According to r2SCAN+U, V12O29 in #2 has a V 3d orbital occupancy per atom of 2.9, a mean energy of the filled vanadium 3d states measured from the valence band edge of -4.83 eV, an O 2p orbital occupancy per atom of 4.7 and a mean energy of the filled oxygen 2p states measured from the valence band edge of -4.16 eV.

According to DFT-r2SCAN, LaMgIn2 in P4/mmm has a La 5d orbital occupancy per atom of 2.7, a lanthanum 5d band centre (filled states only, Fermi level at zero) of -1.64 eV, a La 4f orbital occupancy per atom of 0.1, a lanthanum 4f band centre (filled states only, Fermi level at zero) of -1.16 eV, an In 5s orbital occupancy per atom of 1.2 and an indium 5s band centre (filled states only, Fermi level at zero) of -5.15 eV.

At the DFT-r2SCAN level, HfTaAl6 in #123 shows a Hf 5d orbital occupancy per atom of 3.6, a hafnium 5d band centre (filled states only, Fermi level at zero) of -2.18 eV, a Ta 5d orbital occupancy per atom of 4.5, a tantalum 5d band centre (filled states only, Fermi level at zero) of -2.32 eV, an Al 3p orbital occupancy per atom of 2.1 and an aluminum 3p band centre (filled states only, Fermi level at zero) of -3.80 eV.

At the DFT-r2SCAN level, Hf6PtSn2 in #189 shows a Hf 5d orbital occupancy per atom of 3.1, a hafnium 5d band centre (filled states only, Fermi level at zero) of -1.87 eV, a Pt 5d orbital occupancy per atom of 8.7, a platinum 5d band centre (filled states only, Fermi level at zero) of -4.64 eV, a Sn 5s orbital occupancy per atom of 1.3 and a tin 5s band centre (filled states only, Fermi level at zero) of -8.14 eV.

At the r2SCAN+rVV10 level, Rb2CuCl3 in #62 shows a Rb 4p orbital occupancy per atom of 6.0, a mean energy of the filled rubidium 4p states measured from the valence band edge of -10.79 eV, a Cu 3d orbital occupancy per atom of 9.9, a mean energy of the filled copper 3d states measured from the valence band edge of -0.56 eV, a Cl 3p orbital occupancy per atom of 5.7 and a mean energy of the filled chlorine 3p states measured from the valence band edge of -3.64 eV.

At the DFT-r2SCAN level, SrPtCuAl5 in #44 shows a Pt 5d orbital occupancy per atom of 9.1, a platinum 5d band centre (filled states only, Fermi level at zero) of -4.56 eV, a Cu 3d orbital occupancy per atom of 9.7, a copper 3d band centre (filled states only, Fermi level at zero) of -4.08 eV, an Al 3p orbital occupancy per atom of 2.3 and an aluminum 3p band centre (filled states only, Fermi level at zero) of -3.55 eV.

According to r2SCAN+rVV10, Bi4As3 in #166 has an As 4p orbital occupancy per atom of 3.5 and an arsenic 4p band centre (filled states only, Fermi level at zero) of -3.22 eV.

According to DFT-r2SCAN, Dy4MgRh in #216 has a Dy 5d orbital occupancy per atom of 2.2, a dysprosium 5d band centre (filled states only, Fermi level at zero) of -1.45 eV, a Rh 4d orbital occupancy per atom of 8.4 and a rhodium 4d band centre (filled states only, Fermi level at zero) of -2.78 eV.

According to DFT-r2SCAN, Sc2Ir6P in Fm-3m has a Sc 3d orbital occupancy per atom of 1.8, a scandium 3d band centre (filled states only, Fermi level at zero) of -2.84 eV, an Ir 5d orbital occupancy per atom of 8.0, an iridium 5d band centre (filled states only, Fermi level at zero) of -3.37 eV, a P 3p orbital occupancy per atom of 3.4 and a phosphorus 3p band centre (filled states only, Fermi level at zero) of -6.97 eV.

At the DFT-r2SCAN level, Ag2Au6Ga in #71 shows a Ga 4p orbital occupancy per atom of 2.4 and a gallium 4p band centre (filled states only, Fermi level at zero) of -4.43 eV.

According to DFT-r2SCAN, Pd2PtAu3 in #2 has a Pd 4d orbital occupancy per atom of 9.4, a palladium 4d band centre (filled states only, Fermi level at zero) of -2.13 eV, a Pt 5d orbital occupancy per atom of 9.1, a platinum 5d band centre (filled states only, Fermi level at zero) of -2.61 eV, an Au 5d orbital occupancy per atom of 9.7 and a gold 5d band centre (filled states only, Fermi level at zero) of -4.01 eV.

At the DFT-r2SCAN level, TiPt6Sb in #123 shows a Sb 5p orbital occupancy per atom of 3.2 and an antimony 5p band centre (filled states only, Fermi level at zero) of -5.77 eV.